- Zn$_{2}$GeS$_{4}$ in I$\bar{4}$: HSE06 volume of the unit cell (Z = 2) 294.4 Å³
- MoO$_{2}$F in P4/mmm: r2SCAN+rVV10 volume of the unit cell 57.12 Å³, number of formula units Z 1